a calculation of effective masses (r2SCAN on HSE06+D3's structure, without spin-orbit coupling) gives monoclinic CuSi$_2$P$_3$ (Cc) a hole effective mass in the lightest direction of 0.28 m_0, a hole effective mass in the heaviest direction of 6.29 m_0, a splitting between the top two valence bands at the VBM of 0.91 eV, a smallest splitting between the lowest and next conduction bands near the conduction band minimum of 0.72 eV, a closest approach in energy of the top valence band to the next lower band around the VBM of 0.23 eV and a larger of the average electron and hole effective masses in r2SCAN of 0.59 m_0. r2SCAN+D4 predicts that orthorhombic hafnium nitride iodide (Pmmn) has a hole effective mass in the lightest direction of 0.18 m_0, a hole effective mass in the heaviest direction of 1.78 m_0, a splitting between the top two valence bands at the VBM of 0.25 eV and an average in-plane m$_e$* of 0.30 m_0.